First-principles data

Compound  Symmetry  Case  Method  Longest Pd–X distance (X = first-shell neighbor) [Å]  Strain averaged over the two transverse directions [%]
HfPdNi2Si4  Pm  -1.2% uniaxial strain along [001]  PBEsol  3.070  0.468